{"compound": "SnPbO₂", "space_group": "#28", "system": "m/n superlattice, m = 1, n = 1", "method": "r²SCAN+rVV10", "density [g/cm³]": 8.101, "mean distance to the nearest neighbour [Å]": 2.145, "lattice constant a [Å]": 4.546, "lattice constant b [Å]": 5.538, "lattice constant c [Å]": 5.829, "mean distance from Pb to its 4 nearest neighbours [Å]": 2.365}
{"compound": "DyClF2", "space_group": "Cmcm", "method": "optB86b-vdW", "density [g/cm³]": 6.31, "energy above competing phases [meV/atom]": 0}
{"compound": "Eu2BiSb2", "space_group": "Immm", "method": "PBEsol", "density [g/cm³]": 8.430, "mean distance to the nearest neighbour [Å]": 3.186, "lattice constant a [Å]": 4.412, "lattice constant b [Å]": 7.669, "lattice constant c [Å]": 8.808, "mean distance from the Eu site to its 8 nearest neighbours [Å]": 3.326}
{"compound": "Mn₂GaB₂", "space_group": "#65", "method": "r2SCAN", "density [g/cm³]": 6.72, "energy above competing phases [meV/atom]": 89, "cohesive energy [eV/atom]": 4.62, "states at Fermi level [per eV per atom]": 0.29}
{"compound": "amorphous silicon aluminum oxynitride (Al/(Si+Al) = 0.42, N/(N+O) = 0.55)", "method": "r²SCAN+rVV10", "remark": "a learned potential made the glass", "density [g/cm³]": 2.93}
{"compound": "Co₂Be₉B", "space_group": "#160", "method": "r2SCAN", "density [g/cm³]": 3.81, "energy above competing phases [meV/atom]": -10, "cohesive energy [eV/atom]": 4.35, "states at Fermi level [per eV per atom]": 0.19}
{"compound": "Sr₃TiO₅", "space_group": "#59", "method": "r2SCAN", "density [g/cm³]": 4.89, "cohesive energy [eV/atom]": 5.89}
{"compound": "Sc₁₁Ni₄Cu₉", "space_group": "#123", "method": "r²SCAN+rVV10", "density [g/cm³]": 5.70, "energy above competing phases [meV/atom]": 9, "cohesive energy [eV/atom]": 4.61, "states at Fermi level [per eV per atom]": 0.63}